Calculated properties

| Formula | Space group | Case | Theory | Remark | Result |
|---|---|---|---|---|---|
| argutite (germanium dioxide) | - | (As_Ge–Sb_Ge) defect complex | PBE0 | - | E(+2/0) - E_VBM 3.60 eV |
| monoclinic Mo₃TaS₄Se₄ | Pm | atomically thin sheet, 1-layer slab | BEEF-vdW | doubtful | work function Φ 5.66 eV |
| rhombohedral BiTl₂KBr₆ | R3 | - | r2SCAN shifted to the HSE06 gap with spin–orbit coupling | - | refractive index n (λ → ∞) 2.08; high-frequency dielectric constant 4.33; refractive index n (λ = 589 nm) 2.22; Δn(λ → ∞) 0.040; birefringence value (Δn) at λ = 589 nm 0.045; Abbe number 9.1 |
| a-Ta₀.₈₇La₀.₀₇Hf₀.₀₆O₂.₄ | - | - | r2SCAN+rVV10 | a learned potential made the glass; this method failed its lab check; its conductivities tend to be low | harmonic (Allen-Feldman) thermal conductivity at 100 K 0.357 W/m-K; harmonic (Allen-Feldman) thermal conductivity at 150 K 0.477 W/m-K; harmonic (Allen-Feldman) thermal conductivity at 200 K 0.564 W/m-K; harmonic (Allen-Feldman) thermal conductivity at 250 K 0.627 W/m-K; harmonic (Allen-Feldman) thermal conductivity at 400 K 0.737 W/m-K; harmonic (Allen-Feldman) thermal conductivity at 500 K 0.774 W/m-K |
| trigonal Co₈Nb₃Hf | P3m1 | - | r²SCAN | - | DOS(EF) (with SOC) 0.77 per eV per atom; E_coh (SOC) 5.28 eV/atom |
| trigonal SnGaBaH | P3m1 | Sn_Ga center, chemical potential limit: equilibrium with host decomposition phases | r2SCAN with HSE06 band edges | further charges may be stable | energy of formation for net charge +1 with the electron chemical potential at the VBM 0.46 eV; energy of formation for net charge -1 with the electron chemical potential at the VBM 1.94 eV |
| trigonal zinc sulfide (ZnS) | P3m1 | - | r²SCAN | - | Fröhlich coupling constant α for electrons 0.526; stabilisation energy of the electron polaron 22 meV; conduction-band polaron mass 0.21 m0; average LO phonon energy 42 meV |
| tetragonal SnRh₅Mg₂P₂ | P4/mbm | - | r²SCAN | - | real part of the dielectric function at 633 nm 0.18; imaginary dielectric function ε2(633 nm) 15 |